Task: estimate the r2SCAN result for half-Heusler ScNiSb.
Answer: average on-site IFC (Sc) 138 N/m, average on-site IFC (Ni) 122 N/m and average on-site IFC (Sb) 170 N/m

Q: What does r2SCAN+rVV10 give for Rb3K3SrI8 (space group R-3m)?
A: The average on-site IFC (Rb) is 27 N/m, the average on-site IFC (K) is 26 N/m, the average on-site IFC (Sr) is 64 N/m and the average on-site IFC (I) is 30 N/m.

Q: What does r2SCAN+U give for Mg2NiO3 (space group P-3m1)?
A: The average on-site IFC (Mg) is 189 N/m, the average on-site IFC (Ni) is 207 N/m and the average on-site IFC (O) is 194 N/m.

Q: What does r2SCAN give for SrAg2RhF8 (space group P2/m)?
A: The average on-site IFC (Ag) is 82 N/m, the average on-site IFC (Sr) is 100 N/m, the average on-site IFC (Rh) is 619 N/m and the average on-site IFC (F) is 105 N/m.

Q: What does r2SCAN+U give for langbeinite-type K2Ni2(SO4)3?
A: The average on-site IFC (K) is 30 N/m, the average on-site IFC (Ni) is 180 N/m, the average on-site IFC (S) is 1251 N/m and the average on-site IFC (O) is 371 N/m.